Computed values

Ca4Cu5O10 (Cmme) by r2SCAN+U → cell volume V (76 atoms) 928.0 Å³
Bi1 Mg1 Pt1 (F-43m) by r²SCAN → cell volume V 270.1 Å³, number of atoms in the cell 12, volume per atom 22.51 Å³
Al1 Co2 Si2 (P-3m1) by r²SCAN → cell volume V (Z = 1) 60.15 Å³
C1 Ge2 Si1 (P-4m2) by GGA-PBEsol → cell volume V (Z = 1) 65.61 Å³
ferroelectric CsH2PO4 by PBE+D3(BJ) → cell volume V 239.3 Å³, number of formula units Z 2, volume per atom 14.95 Å³
SmOCl (P4/nmm) by r²SCAN → cell volume V 107.4 Å³, number of atoms in the cell 6, volume per atom 17.90 Å³
Cr2NH (P63/mmc) by r²SCAN → cell volume V 59.12 Å³, number of formula units Z 2
Ca3 O7 V2 (Cm) by r2SCAN+U → cell volume V 554.4 Å³, number of atoms in the cell 48